Calculated properties

## Cu3Mg3Pd4Pt2 in P-4m2
r2SCAN results
unit cell volume: 170.6 Å³
number of atoms in the cell: 12

## Cl9Cs3Li2Pu in P-3m1
r2SCAN+rVV10 results
conventional cell volume (15 atoms): 426.3 Å³
volume per atom: 28.42 Å³

## Cu7W in Fm-3m
GFN1-xTB (tight binding) results
unit cell volume: 466.2 Å³
number of atoms in the cell: 32
volume per atom: 14.57 Å³

## Ag3BiCu3O8 in R-3m
r2SCAN results
unit cell volume (hexagonal axes, Z = 3): 689.0 Å³

## Cs2F13K2Ti3 in P4/mmm
r2SCAN+U results
conventional cell volume (20 atoms): 361.8 Å³

## SrSnS3 in Pnma
r2SCAN results
volume of the unit cell: 459.6 Å³
number of formula units Z: 4

## HfN6Nb5 in Cmmm
PBE results
unit cell volume: 263.3 Å³
number of atoms in the cell: 24
volume per atom: 10.97 Å³

## Sc6MoAs2 in P-62m
PET-OMAD-S (machine-learned potential) results
conventional cell volume: 178.6 Å³
number of formula units Z: 1

## Cs2F5Fe in P4/mmm
r2SCAN results
unit cell volume: 173.5 Å³
number of atoms in the cell: 8

## WC-type NNb
PET-OMat-S (machine-learned potential) results
cell volume (2 atoms): 22.22 Å³

## PbTa3 in Cmmm
SevenNet-0 (machine-learned potential) results
remark: doubtful
unit cell volume (8 atoms): 154.4 Å³
volume per atom: 19.30 Å³

## LiSrLuS3 in C2/m
r2SCAN results
unit cell volume (Z = 4): 524.2 Å³